* orthorhombic ZnSiN₂: revPBE+D3 unit cell volume 163.8 Å³, number of formula units Z 4
* MgZr₅ in No. 160: DFT-r2SCAN unit cell volume (hexagonal axes, Z = 6) 827.3 Å³, volume per atom 22.98 Å³
* Pu in No. 70: PBEsol+SOC (remark: doubtful: it relaxed to a cell whose proportions differ from the given one's by over 8%) unit cell volume (8 atoms) 135.6 Å³, volume per atom 16.95 Å³
* BaCuScSe₃ in No. 63: DFT-PBE unit cell volume (24 atoms) 585.8 Å³, volume per atom 24.41 Å³
* MnTi₂Se₆ in No. 162: rev-vdW-DF2 unit cell volume (9 atoms) 191.3 Å³
* Nd₃Th₂C₄ in No. 71: DFT-r2SCAN unit cell volume (18 atoms) 385.0 Å³, volume per atom 21.39 Å³
* Sc₄CPb₂ in No. 139: PET-OMat-S (machine-learned potential) unit cell volume (Z = 2) 306.7 Å³, volume per atom 21.91 Å³
* CaNiIr in No. 74: DFT-r2SCAN unit cell volume (Z = 4) 196.3 Å³
* reidite-type HfSiO₄: r2SCAN0 unit cell volume (24 atoms) 229.7 Å³
* Ca₂InSbO₆ in No. 146: SevenNet-0+D3(BJ) (machine-learned potential) unit cell volume (hexagonal axes, 30 atoms) 388.8 Å³
* MnCrVO6 in P-1: r2SCAN+U unit cell volume (Z = 2) 204.1 Å³
* KGaTe₂ in No. 43: r2SCANh unit cell volume 1169 Å³, number of formula units Z 8
* ThRhGe in No. 62: DFT-r2SCAN unit cell volume (Z = 4) 244.2 Å³, volume per atom 20.35 Å³
* K₃AmO₄ in No. 13: DFT-r2SCAN unit cell volume 281.8 Å³, number of formula units Z 2
* AlGe2TaO6 in Fm-3m: PET-MAD-S 1.6 (machine-learned potential) unit cell volume 452.5 Å³, number of formula units Z 4
* Sb₄AlN₅ in No. 160: DFT-HSE06 unit cell volume (hexagonal axes) 592.0 Å³, number of formula units Z 3, volume per atom 19.73 Å³
* spinel Co₃S₄: PBE+D3 (remark: D3 may have made this false) unit cell volume (Z = 8) 776.7 Å³, volume per atom 13.87 Å³
* GaAlO3 in R32: SevenNet-l3i5 (machine-learned potential) unit cell volume (hexagonal axes, Z = 6) 281.5 Å³
* Li₂BiSbS₄ in No. 51: PET-OMAD-S (machine-learned potential) unit cell volume 323.2 Å³, number of formula units Z 2
* Ti₆Mo₂Al₃Co in No. 65: DFT-PBEsol unit cell volume 362.8 Å³, number of atoms in the cell 24, volume per atom 15.12 Å³
* BaCaCrF7 in P2/c: DFT-HSE06 unit cell volume 571.2 Å³, number of formula units Z 4
* Ge₃C₅ in No. 215: DFT-PBEsol unit cell volume (8 atoms) 81.64 Å³
* HfMn in No. 187: DFT-PBE unit cell volume 35.80 Å³, number of atoms in the cell 2
* FeB-type MnB: SCAN unit cell volume (Z = 4) 66.16 Å³
* TiPtSi in No. 216: PET-OMAD-S (machine-learned potential) unit cell volume (Z = 4) 199.3 Å³, volume per atom 16.61 Å³
* ScAlO₃ in No. 148: rigid-ion Morse (force field) unit cell volume (hexagonal axes, Z = 6) 301.1 Å³
* RbTlCuAuI₄ in No. 5: rev-vdW-DF2 unit cell volume 621.4 Å³, number of formula units Z 2
* Sm₂Mn₁₀Ir in No. 139: DFT-PBE unit cell volume 417.8 Å³, number of formula units Z 2
* Li2CuAl3O6 in C2/m: DFT-PBE unit cell volume 223.6 Å³, number of atoms in the cell 24
* ordered Cd₀.₄Zn₀.₆S in No. 44: r2SCAN+rVV10 unit cell volume 428.6 Å³, number of atoms in the cell 20
* CuAl2-type AgIn₂: DFT (LDA) unit cell volume 251.5 Å³, number of atoms in the cell 12, volume per atom 20.95 Å³
* SnPO₃F in No. 14: r2SCAN+rVV10 unit cell volume (24 atoms) 347.3 Å³